formula & space group & theory & unit-cell volume (Z = 2) [Å³] \\
\hline
Ti6Fe5Pt & Cmmm & r2SCAN & 332.2 \\